DFT results

| crystal | symmetry | functional | rms displacement along one axis at 298 K (Nd) [Å] | rms displacement along one axis at 298 K (S) [Å] | rms displacement along one axis at 298 K (F) [Å] |
|---|---|---|---|---|---|
| NdSF | P4/nmm | r²SCAN | 0.070 | 0.077 | 0.090 |